Simulation summary

As2 Ba1 Ga2 in P21/c; MPB, on r2SCAN+rVV10 with the gap of HSE06; minimum wavelength for anomalous GVD in a waveguide 823 nm
monoclinic lanthanum oxyorthosilicate; MPB, on r2SCAN with the gap of HSE06; minimum wavelength for anomalous GVD in a waveguide 578 nm
MgAl2Se4 in R-3m; MPB, on r2SCAN with the gap of HSE06; minimum wavelength for anomalous GVD in a waveguide 690 nm
Mg1 S6 Y2 Zr1 in P21/c; MPB, on r2SCAN+rVV10 with the gap of HSE06; minimum wavelength for anomalous GVD in a waveguide 748 nm